{"formula": "Pb6SnSe7", "sg": "R-3m, No. 166", "xc": "GFN1-xTB (tight binding)", "unit cell volume (hexagonal axes) [Å³]": 1068, "number of atoms in the cell": 42}
{"formula": "MoWS2Se2", "sg": "P2/m", "xc": "rev-vdW-DF2", "unit cell volume (12 atoms) [Å³]": 231.2, "volume per atom [Å³]": 19.27}
{"formula": "TaAgNi2", "sg": "I4/mmm, No. 139", "xc": "HSE06", "unit cell volume (Z = 2) [Å³]": 109.0}
{"formula": "Ca2HgPb", "sg": "Fm-3m, No. 225", "xc": "PBE", "unit cell volume [Å³]": 466.7, "number of formula units Z": 4}
{"formula": "Li3ZnSn", "sg": "R3m, No. 160", "xc": "PBE", "unit cell volume (hexagonal axes) [Å³]": 255.6, "number of formula units Z": 3}
{"formula": "Ge3SiO8", "sg": "P2, No. 3", "xc": "PET-OMat-S (machine-learned potential)", "unit cell volume [Å³]": 109.3, "number of formula units Z": 1, "volume per atom [Å³]": 9.110}
{"formula": "Mn4Pd5Sn4", "sg": "P-43m, No. 215", "xc": "r2SCAN", "unit cell volume [Å³]": 243.4, "number of atoms in the cell": 13}
{"formula": "RbPtO6Br", "sg": "P312, No. 149", "xc": "r2SCAN", "unit cell volume (Z = 1) [Å³]": 140.9}
{"formula": "beta-InSe", "xc": "rev-vdW-DF2", "unit cell volume [Å³]": 240.8, "number of atoms in the cell": 8}
{"formula": "K2LiIrBr6", "sg": "P-3m1, No. 164", "xc": "rev-vdW-DF2", "unit cell volume [Å³]": 291.4, "number of atoms in the cell": 10}
{"formula": "Ru2GeSi", "sg": "P4/mmm, No. 123", "xc": "r2SCAN", "unit cell volume [Å³]": 52.12, "number of atoms in the cell": 4}
{"formula": "BaHfS3", "sg": "P63/mmc, No. 194", "xc": "r2SCAN+rVV10", "unit cell volume [Å³]": 249.5, "number of atoms in the cell": 10}
{"formula": "ZrWC", "sg": "P3m1, No. 156", "xc": "PBEsol", "unit cell volume [Å³]": 42.33, "number of atoms in the cell": 3}
{"formula": "HfPSe", "sg": "P4/nmm, No. 129", "xc": "r2SCAN", "unit cell volume (6 atoms) [Å³]": 120.5}
{"formula": "Sr2MnCdO2Se2", "sg": "Cm, No. 8", "xc": "HSE06", "unit cell volume [Å³]": 358.6, "number of atoms in the cell": 16}
{"formula": "Ca3Ni4As4", "sg": "Pmmm, No. 47", "xc": "r2SCAN", "unit cell volume (Z = 1) [Å³]": 193.9}
{"formula": "SMoO6", "sg": "P4/mbm", "xc": "PBEsol", "unit cell volume (16 atoms) [Å³]": 171.2}
{"formula": "C4H9Cl2N3Pt", "sg": "C2/c", "xc": "r2SCAN+rVV10", "unit cell volume (Z = 8) [Å³]": 1655}
{"formula": "CaPb2Br5Cl", "sg": "Cm, No. 8", "xc": "PET-OMat-S (machine-learned potential)", "unit cell volume (Z = 2) [Å³]": 634.4, "volume per atom [Å³]": 35.25}
{"formula": "Al3BP3Sb", "sg": "P3m1", "xc": "r2SCAN", "unit cell volume (Z = 1) [Å³]": 162.0}
{"formula": "Mg2Hg3S5", "sg": "I-4m2", "xc": "PBEsol", "unit cell volume (20 atoms) [Å³]": 484.5}
{"formula": "Ca2CdSbBr3", "sg": "P4/mmm, No. 123", "xc": "LDA", "unit cell volume [Å³]": 204.0, "number of formula units Z": 1}
{"formula": "V2Se5", "sg": "I4/mmm, No. 139", "xc": "PBEsol", "unit cell volume (14 atoms) [Å³]": 468.3}
{"formula": "Ca2TiMoO6", "sg": "P4/mmm", "xc": "CHGNet 0.3.0 (machine-learned potential)", "unit cell volume (Z = 1) [Å³]": 125.2, "volume per atom [Å³]": 12.52}